BaCu3O4 in Cmmm
functional: BEEF-vdW
remark: other calculations of this phase find no net moment
net moment: 0.78 μB per formula unit

monoclinic lithium terbium ruthenium oxide LiTb2RuO6 in P21/c, monoclinic
functional: r2SCAN+rVV10
remark: 4f moments left out
net moment: 0.00 μB per formula unit

tetragonal Cu2MnGeS4 in I-42m, tetragonal
functional: SOGGA11
remark: other calculations of this phase find no net moment
net moment: 5.00 μB per formula unit

Mo20O49 in P1
functional: r2SCAN+U
net moment: 2.00 μB per formula unit

Ag2PdPt3S8 in P2/m
functional: r2SCAN+rVV10
net moment: 0.00 μB per formula unit

orthorhombic Li3B5O9 in P212121, orthorhombic
functional: r2SCAN
net moment: 0.00 μB per formula unit

LiFeHfZrO6 in R3
functional: r2SCAN
remark: another spin order may be lower
net moment: 5.0 μB per formula unit

cubic RuPtCuAl intermetallic in F-43m, cubic
functional: AM05
remark: doubtful
net moment: 0.29 μB per formula unit

cubic manganese tin nitride Mn4SnN4 in P-43m, cubic
functional: PBEsol
remark: doubtful; another spin order may be lower
net moment: 7.61 μB per formula unit

rhombohedral manganese iridium nitride Mn3IrN in R-3m, rhombohedral
functional: PBE+rVV10L
remark: not the ground state
net moment: 8.73 μB per formula unit

BaYSi4N7 in P63mc
functional: HSE06
net moment: 0.00 μB per formula unit

tetragonal lanthanum yttrium magnesium oxide LaYMgO4 in P4/nmm, tetragonal
functional: r2SCAN
net moment: 0.00 μB per formula unit

cubic Cu4TeS3 in P-43m, cubic
functional: r2SCAN+rVV10
net moment: 0.00 μB per formula unit

hexagonal SrHgPb intermetallic in P63mc, hexagonal
functional: r2SCAN+rVV10
net moment: 0.00 μB per formula unit

MoC in Immm
functional: PBEsol
net moment: 0.00 μB per formula unit

tetragonal Tl2NbOF5 in I4mm, tetragonal
functional: HSE06+D3
net moment: 0.00 μB per formula unit

V3RuP4 in Cmce
functional: r2SCAN
net moment: 0.00 μB per formula unit

CsTi3Bi5 in P6/mmm
functional: r2SCAN
net moment: 0.00 μB per formula unit

Li2ZrTiPt2Ga2 in R3m
functional: r2SCAN
net moment: 0.00 μB per formula unit

triclinic C26H22CuN8O12 in P-1, triclinic
functional: r2SCAN+rVV10
net moment: 1.00 μB per formula unit

monoclinic calcium nickel carbide CaNiC2 in Cc, monoclinic
functional: PBE
net moment: 0.00 μB per formula unit

orthorhombic lithium tantalum selenide Li5Ta6Se12 in Pnnm, orthorhombic
functional: r2SCAN
net moment: 0.00 μB per formula unit

rhombohedral lithium chromium fluoride Li3Cr4F12 in R-3, rhombohedral
functional: r2SCAN+U
net moment: 15.00 μB per formula unit

La7Ti8O24 in R32
functional: r2SCAN
remark: the magnetic order is undecided
net moment: 4.99 μB per formula unit